vanadium nickel germanide (V2Ni3Ge) in P63/mmc, No. 194 by DFT (r2SCAN) -> unit cell volume (12 atoms) 145.3 Å³
sodium silver aluminum bromide (NaAg2AlBr6) in Fm-3m, No. 225 by hybrid DFT (HSE06) -> unit cell volume (Z = 4) 1160 Å³
hafnium titanium rhodium silicide (Hf3TiRh4Si4) in Cm, No. 8 by DFT (r2SCAN) -> unit cell volume 735.3 Å³, number of formula units Z 4
strontium titanium ruthenium oxide (Sr2TiRuO6) in Fm-3m, No. 225 by hybrid DFT (HSE06) -> unit cell volume (Z = 4) 474.5 Å³
Br2 F4 Pb3 in P-3m1, No. 164 by DFT (r2SCAN) -> unit cell volume (Z = 1) 211.6 Å³
In1 Mg4 P1 Se4 in I4/mmm, No. 139 by r2SCAN+rVV10 -> unit cell volume (20 atoms) 481.4 Å³
Br1 H3 K4 in Pm-3m, No. 221 by DFT-PBE -> unit cell volume 233.9 Å³, number of formula units Z 1
Y4IrAl intermetallic in F-43m, No. 216 by DFT (r2SCAN) -> unit cell volume 2480 Å³, number of atoms in the cell 96